Computed values

compound & space group & system & lab value & functional & result \\
\hline
CoTi2Se4 & C2/m & (001) surface, 10.7 Å film & - & PBEsol+DMFT & electronic heat capacity coefficient γ 22.659 mJ/(mol K²) \\
tetragonal BaO2 & I4/mmm & - & bulk modulus 105 GPa, heat capacity 66.9 J/(mol K) (298 K) & r2SCAN & static bulk modulus 77 GPa; bulk modulus at 0 K 74 GPa; bulk modulus at 300 K 70 GPa; heat capacity at constant pressure at 300 K 68.1 J/(mol K); specific heat at 300 K 0.403 J/(g K) \\
Zn4P6N12Te & I-43m & - & - & r2SCAN & isochoric heat capacity (50 K) 44 J/(mol K); isochoric heat capacity (100 K) 126 J/(mol K); isochoric heat capacity (200 K) 255 J/(mol K); isochoric heat capacity (298 K) 345 J/(mol K); isochoric heat capacity (600 K) 483 J/(mol K); isochoric heat capacity (1000 K) 536 J/(mol K) \\
Sr3Pd4Ga4 & I-43m & - & - & r2SCAN & energy above hull 15 meV/atom; cohesive energy 3.74 eV/atom; states at Fermi level 0.25 per eV per atom; unenhanced Sommerfeld coefficient 6.5 mJ/(mol K²); density 6.61 g/cm³ \\
Mn2Pt4Cu3 & C2/m & - & - & r2SCAN & energy above hull 33 meV/atom; cohesive energy 4.95 eV/atom; states at Fermi level 0.34 per eV per atom; unenhanced Sommerfeld coefficient 7.29 mJ/(mol K²); density 14.39 g/cm³; formation energy with spin-orbit coupling -0.395 eV/atom \\
La5Ga3 & C2/m & - & - & r2SCAN & energy above hull 40 meV/atom; cohesive energy 4.04 eV/atom; states at Fermi level 0.94 per eV per atom; unenhanced Sommerfeld coefficient 17.76 mJ/(mol K²); density 6.12 g/cm³ \\
YAgAl2 & Cmcm & - & - & r2SCAN & energy above hull 48 meV/atom; cohesive energy 3.97 eV/atom; states at Fermi level 0.39 per eV per atom; unenhanced Sommerfeld coefficient 3.72 mJ/(mol K²); density 5.28 g/cm³ \\
InF3 & R-3c & - & heat capacity 92 J/(mol K) (298 K), standard entropy 110 J/(mol K) (298 K) & PET-OMAD-S (machine-learned potential) & mean linear thermal expansion coefficient at 300 K 32.76 10⁻⁶/K; thermal expansion coefficient across the c axis at 300 K 48.30 10⁻⁶/K; thermal expansion coefficient along the c axis at 300 K 1.684 10⁻⁶/K; mean Grüneisen parameter at 300 K 0.640; heat capacity at constant pressure at 300 K 87.52 J/(mol K); entropy at 298.15 K 110.40 J/(mol K) \\
Fe6Ge2P & P-62m & - & - & r2SCAN & energy above hull 48 meV/atom; cohesive energy 4.46 eV/atom; states at Fermi level 0.50 per eV per atom; unenhanced Sommerfeld coefficient 10.71 mJ/(mol K²); density 7.88 g/cm³ \\
BiSb & Pmma & - & BiSb (R-3m): density 8.392 g/cm³ (284.15 K, specific gravity of Bi-Sb alloy) & r²SCAN+rVV10 & cohesive energy 2.66 eV/atom; states at Fermi level 0.09 per eV per atom; unenhanced Sommerfeld coefficient 0.42 mJ/(mol K²); density 8.25 g/cm³; formation energy with spin-orbit coupling 0.021 eV/atom \\
Co3O2F4 & P-1 & - & - & r²SCAN+U & energy above hull 95 meV/atom; states at Fermi level 0.04 per eV per atom; unenhanced Sommerfeld coefficient 0.99 mJ/(mol K²); density 4.85 g/cm³ \\
Li8ScO6 & R-3 & - & - & r2SCAN & energy above hull 71 meV/atom; cohesive energy 4.43 eV/atom; states at Fermi level 0.46 per eV per atom; unenhanced Sommerfeld coefficient 16.5 mJ/(mol K²); density 2.50 g/cm³ \\